Formula, Space group, Theory, Result
triclinic NH4(C2HO4)(C2H2O4)·2H2O, P-1, r2SCAN+rVV10, Bader volume averaged over C sites 4.6 Å³; Bader volume averaged over H sites 1.8 Å³; Bader volume averaged over O sites 16.3 Å³; Bader volume averaged over N sites 15.1 Å³
monoclinic Cl6CrIn2Tl, P21/c, r2SCAN+U+rVV10, Bader volume averaged over Tl sites 31.6 Å³; Bader volume averaged over In sites 28.2 Å³; Bader volume averaged over Cr sites 9.2 Å³; Bader volume averaged over Cl sites 28.3 Å³
monoclinic Bi2In8Sn3, C2/m, r²SCAN, Bader volume averaged over In sites 26.8 Å³; Bader volume averaged over Sn sites 28.9 Å³; Bader volume averaged over Bi sites 35.2 Å³
monoclinic CoF6Tl2, C2/m, r2SCAN+U, Bader volume averaged over Tl sites 21.4 Å³; Bader volume averaged over Co sites 7.2 Å³; Bader volume averaged over F sites 12.6 Å³
monoclinic Cd5O25P6V3, C2/c, r2SCAN+U, Bader volume averaged over Cd sites 15.0 Å³; Bader volume averaged over V sites 8.0 Å³; Bader volume averaged over P sites 2.8 Å³; Bader volume averaged over O sites 14.2 Å³
monoclinic CsH4N2Rb, Pm, r2SCAN+rVV10, Bader volume averaged over Cs sites 36.2 Å³; Bader volume averaged over Rb sites 28.9 Å³; Bader volume averaged over N sites 21.4 Å³; Bader volume averaged over H sites 4.8 Å³
tetragonal AuInO4Ra2, P4/mmm, r²SCAN, Bader volume averaged over Ra sites 27.9 Å³; Bader volume averaged over Au sites 31.1 Å³; Bader volume averaged over In sites 11.0 Å³; Bader volume averaged over O sites 13.7 Å³
orthorhombic Ga12Mg5Ni2, Cmmm, r²SCAN, Bader volume averaged over Mg sites 6.4 Å³; Bader volume averaged over Ni sites 14.7 Å³; Bader volume averaged over Ga sites 21.4 Å³
rhombohedral K4Pu3S8Sc, R-3m, r2SCAN+rVV10, Bader volume averaged over K sites 20.8 Å³; Bader volume averaged over Sc sites 10.7 Å³; Bader volume averaged over Pu sites 20.6 Å³; Bader volume averaged over S sites 32.0 Å³
monoclinic BaO6SeW, P21/c, r²SCAN, Bader volume averaged over Ba sites 24.2 Å³; Bader volume averaged over W sites 9.3 Å³; Bader volume averaged over Se sites 14.6 Å³; Bader volume averaged over O sites 14.3 Å³
BaIrF6, R-3, r²SCAN, Bader volume averaged over Ba sites 26.0 Å³; Bader volume averaged over Ir sites 12.2 Å³; Bader volume averaged over F sites 15.4 Å³
Cu2BeSiS4, I-42m, r²SCAN, Bader volume averaged over Cu sites 13.2 Å³; Bader volume averaged over Be sites 2.1 Å³; Bader volume averaged over Si sites 6.2 Å³; Bader volume averaged over S sites 24.5 Å³
Co2Rh4GaAl, P4/mmm, r²SCAN, Bader volume averaged over Co sites 10.2 Å³; Bader volume averaged over Rh sites 17.1 Å³; Bader volume averaged over Ga sites 10.8 Å³; Bader volume averaged over Al sites 5.2 Å³
orthorhombic BCaGaO4, Ccc2, r²SCAN, Bader volume averaged over Ca sites 12.6 Å³; Bader volume averaged over Ga sites 8.7 Å³; Bader volume averaged over B sites 1.6 Å³; Bader volume averaged over O sites 16.9 Å³
tetragonal Cu2Sn, P4/nmm, r²SCAN, Bader volume averaged over Cu sites 13.2 Å³; Bader volume averaged over Sn sites 20.6 Å³
monoclinic Au3NSr6, P21/c, r²SCAN, Bader volume averaged over Sr sites 23.2 Å³; Bader volume averaged over Au sites 50.5 Å³; Bader volume averaged over N sites 23.1 Å³
Ti2N2BrCl, Pmm2, r2SCAN+rVV10, Bader volume averaged over Ti sites 7.8 Å³; Bader volume averaged over N sites 13.4 Å³; Bader volume averaged over Br sites 32.9 Å³; Bader volume averaged over Cl sites 29.1 Å³
monoclinic AlMo5, C2/m, r²SCAN, Bader volume averaged over Mo sites 16.5 Å³; Bader volume averaged over Al sites 10.3 Å³
triclinic C13H10CdFNO5, P-1, r2SCAN+rVV10, Bader volume averaged over N sites 13.1 Å³; Bader volume averaged over H sites 5.4 Å³; Bader volume averaged over Cd sites 15.1 Å³; Bader volume averaged over C sites 9.3 Å³; Bader volume averaged over O sites 16.2 Å³; Bader volume averaged over F sites 16.1 Å³
tetragonal ordered Ta0.5Nb0.5Al, P4/mmm, r²SCAN, Bader volume averaged over Ta sites 20.5 Å³; Bader volume averaged over Nb sites 17.8 Å³; Bader volume averaged over Al sites 14.1 Å³
monoclinic Ge4La3Zn2, C2/m, r²SCAN, Bader volume averaged over La sites 23.3 Å³; Bader volume averaged over Zn sites 16.7 Å³; Bader volume averaged over Ge sites 25.6 Å³
La2Ir2Cu, Immm, r²SCAN, Bader volume averaged over La sites 21.0 Å³; Bader volume averaged over Ir sites 24.4 Å³; Bader volume averaged over Cu sites 16.1 Å³
cubic Be13Pu, Fm-3c, r²SCAN, Bader volume averaged over Pu sites 19.9 Å³; Bader volume averaged over Be sites 8.8 Å³
BaVS3, Cc, r²SCAN, Bader volume averaged over Ba sites 26.6 Å³; Bader volume averaged over V sites 9.3 Å³; Bader volume averaged over S sites 27.6 Å³
K2YbCdAs2, P-4m2, r2SCAN+rVV10, Bader volume averaged over K sites 23.9 Å³; Bader volume averaged over Yb sites 17.9 Å³; Bader volume averaged over Cd sites 23.9 Å³; Bader volume averaged over As sites 41.6 Å³
hexagonal Ga3Ti4, P63/m, r²SCAN, Bader volume averaged over Ti sites 13.1 Å³; Bader volume averaged over Ga sites 19.8 Å³
V5O12, P1, r2SCAN+U, Bader volume averaged over V sites 6.6 Å³; Bader volume averaged over O sites 12.8 Å³
tetragonal Cs3PaS8, I-42m, r2SCAN+rVV10, Bader volume averaged over Cs sites 37.9 Å³; Bader volume averaged over Pa sites 18.3 Å³; Bader volume averaged over S sites 31.0 Å³
tetragonal Ir4SnZn2Zr, P4/mmm, r²SCAN, Bader volume averaged over Zr sites 11.5 Å³; Bader volume averaged over Ir sites 19.3 Å³; Bader volume averaged over Zn sites 10.6 Å³; Bader volume averaged over Sn sites 13.5 Å³
Zn4MnSe5, P3m1, r²SCAN, Bader volume averaged over Zn sites 14.7 Å³; Bader volume averaged over Mn sites 15.1 Å³; Bader volume averaged over Se sites 31.6 Å³
monoclinic CoMnNiSe3, P21/m, r2SCAN+rVV10, Bader volume averaged over Ni sites 11.7 Å³; Bader volume averaged over Co sites 12.0 Å³; Bader volume averaged over Mn sites 11.0 Å³; Bader volume averaged over Se sites 26.5 Å³
rhombohedral Co7La3Ni2, R-3m, r²SCAN, Bader volume averaged over La sites 19.7 Å³; Bader volume averaged over Co sites 14.5 Å³; Bader volume averaged over Ni sites 13.1 Å³